Simulation summary

## KLi₂H₃S₃ (space group Cm)
DFT (r2SCAN) results
conventional cell volume: 335.3 Å³
number of formula units Z: 2

## P₂Te₃ (space group Cm)
r²SCAN+rVV10 results
unit cell volume (10 atoms): 285.5 Å³

## ScInN₂ (space group I4₁/amd)
DFT (r2SCAN) results
conventional cell volume: 192.5 Å³
number of atoms in the cell: 16

## SrFePt (space group Imma)
DFT-PBEsol results
conventional cell volume: 222.9 Å³
number of formula units Z: 4
volume per atom: 18.57 Å³